PdGa5
functional: r2SCAN
volume change relative to the constituent elements: -7.45 %
heat of formation: -128.4 kJ/mol
energy above the convex hull of competing phases: 7.2 kJ/mol

Sc4AsTe3 [Cmmm]
functional: PBEsol
lowest optical phonon frequency at Γ (imaginary shown as negative): 47.55 cm-1
αV/3 (300 K): 12.79 ppm/°C
heat-capacity-weighted average of the mode Grüneisen parameters at 300 K: 1.647
Cp (300 K): 196.32 J/(mol K)
third-law entropy at 298.15 K: 288.48 J/(mol K)